Simulation summary

FeOCl-type ZrNI | r2SCAN+rVV10 | N quadrupolar coupling magnitude: 0.270 MHz | highest-frequency N NQR line: 0.260 MHz | zz component of the I electric-field-gradient tensor in its principal axis system: -16.4 ×10²¹ V/m² | asymmetry parameter of the electric field gradient at I: 0.12 | I quadrupolar coupling magnitude: 273 MHz | highest-frequency I NQR line: 81.5 MHz
trigonal Ba3MnTi2O8 [P-3m1] | r2SCAN+U | Ti quadrupolar coupling magnitude: 27.5 MHz | highest-frequency Ti NQR line: 5.90 MHz